rhombohedral EuMo6S8
functional: DFT-PBE
unit cell volume (hexagonal axes, Z = 3): 846.9 Å³

Ag3C6CoN6 (P-31m)
functional: DFT-r2SCAN
unit cell volume (Z = 1): 284.5 Å³

BaSrPt10 (P6/mmm)
functional: MACE-MPA-0 (machine-learned potential)
unit cell volume: 234.9 Å³
number of atoms in the cell: 12

Ag2HfP2 (P-3m1)
functional: DFT-r2SCAN
unit cell volume: 91.77 Å³
number of atoms in the cell: 5

As3CdCsZn3 (Pmm2)
functional: PBEsol+D3
volume of the unit cell (Z = 1): 184.2 Å³

GePb10C (P3m1)
functional: DFT-r2SCAN
volume of the conventional unit cell: 434.8 Å³
number of formula units Z: 1

AgBi2Ni (P-3m1)
functional: DFT-r2SCAN
volume of the unit cell (4 atoms): 90.28 Å³

Ba2Ru3O10 (C2/m)
functional: DFT-r2SCAN
unit cell volume: 426.9 Å³
number of atoms in the cell: 30

Nb7Mn (I4/mmm)
functional: DFT-r2SCAN
unit cell volume: 272.1 Å³
number of atoms in the cell: 16

Br8CsMnPb2 (P-1)
functional: r2SCAN+U+rVV10
unit-cell volume (12 atoms): 395.9 Å³

Co2CuNi2 (R-3m)
functional: PET-OMat-S (machine-learned potential)
conventional cell volume (hexagonal axes, 15 atoms): 165.1 Å³

Cu2ZnMn(AsO4)2 (C2/m)
functional: HSEsol
volume of the conventional unit cell (28 atoms): 310.2 Å³
volume per atom: 11.08 Å³

PdSeY2 (Cmcm)
functional: r2SCAN+rVV10
volume of the unit cell (Z = 4): 369.4 Å³
volume per atom: 23.09 Å³

Au2PRbS4 (I222)
functional: MACE-MPA-0 (machine-learned potential)
unit cell volume: 449.7 Å³
number of formula units Z: 2
volume per atom: 28.11 Å³

Al2CuRu (P6_3mc)
functional: MACE-MPA-0 (machine-learned potential)
unit-cell volume (8 atoms): 116.5 Å³

In2LuSi (P4/mmm)
functional: DFT-PBE
unit cell volume (4 atoms): 87.84 Å³
volume per atom: 21.96 Å³

O6Ra2SrW (I4/m)
functional: DFT-PBEsol
unit cell volume: 320.8 Å³
number of atoms in the cell: 20

CuMgFeO3 (P21/c)
functional: r2SCAN+U
unit cell volume (48 atoms): 515.0 Å³

half-Heusler MgCuBi (F-43m)
functional: DFT-PBEsol
cell volume (Z = 4): 254.4 Å³

AlAsPTl (P-4m2)
functional: r2SCAN+D3(BJ)
unit-cell volume (8 atoms): 196.6 Å³

F2OTa (P4/mmm)
functional: DFT-PBEsol
cell volume (Z = 1): 63.55 Å³

AuCa4Cu3Ga2 (Cm)
functional: DFT-r2SCAN
cell volume (Z = 2): 422.2 Å³

La2Ni2In (P4/mbm)
functional: PET-OMat-S (machine-learned potential)
cell volume (10 atoms): 227.3 Å³
volume per atom: 22.73 Å³

Sr3Ta4O12 (Im-3)
functional: r2SCAN+rVV10
cell volume V: 506.2 Å³
number of formula units Z: 2

HfPd2Sr (P4/mmm)
functional: MACE-MPA-0 (machine-learned potential)
volume of the unit cell: 88.14 Å³
number of atoms in the cell: 4

Ge2Nb3Sn2Ti (P3m1)
functional: DFT-r2SCAN
cell volume: 157.4 Å³
number of formula units Z: 1

Zr2PdCu (P4/mmm)
functional: PET-OMAD-S (machine-learned potential)
unit cell volume: 69.44 Å³
number of formula units Z: 1

Au3Ta (Pmmn)
functional: DFT-r2SCAN
cell volume V (Z = 2): 137.9 Å³

Mg3RuSc2 (P4/mmm)
functional: MACE-MPA-0 (machine-learned potential)
volume of the unit cell: 128.0 Å³
number of atoms in the cell: 6
volume per atom: 21.33 Å³

HfZr3S8 (Pmmm)
functional: DFT-r2SCAN
cell volume V (12 atoms): 243.8 Å³

BiNaSTe (P2_1/m)
functional: r2SCAN+rVV10
unit cell volume: 219.8 Å³
number of formula units Z: 2

V3ZnC2 (P63/mmc)
functional: DFT-r2SCAN
cell volume: 130.8 Å³
number of atoms in the cell: 12